{"compound": "FeO4Ta", "space_group": "#30", "method": "r²SCAN + spin-orbit coupling", "orbital moments (spins along a, Ta) [μB]": -0.002, "orbital moments (spins along b, Ta) [μB]": -0.004}
{"compound": "Co2GeZn2", "space_group": "#127", "method": "r²SCAN + spin-orbit coupling", "orbital moments (spins along c, Co) [μB]": 0.050, "orbital moments (spins along a, Co) [μB]": 0.057}
{"compound": "AlFe2W", "space_group": "#225", "method": "r²SCAN + spin-orbit coupling", "orbital moments (spins along c, Fe) [μB]": 0.073, "orbital moments (spins along a, Fe) [μB]": 0.062}
{"compound": "Ba2CrO6Pd", "space_group": "#164", "method": "r²SCAN + spin-orbit coupling", "orbital moments (spins along c, Pd) [μB]": 0.012, "orbital moments (spins along c, Cr) [μB]": -0.012, "orbital moments (spins along a, Pd) [μB]": 0.001, "orbital moments (spins along a, Cr) [μB]": -0.024}